Calculated properties

LDA+SOC predicts that Mn2N in P-31m (remark: other calculations of this phase find no net moment) has a magnetic moment of 3.65 μB per formula unit.

r2SCAN meta-GGA predicts that UAu2Bi2 in P63/mmc has a total magnetic moment of 0.00 μB per formula unit.

r2SCAN meta-GGA predicts that CuNi2O4 in Fd-3m has a net magnetic moment of 1.00 μB per formula unit.

GGA-PBEsol predicts that Co7Si in Fm-3m has a total magnetization per formula unit of 9.22 μ_B.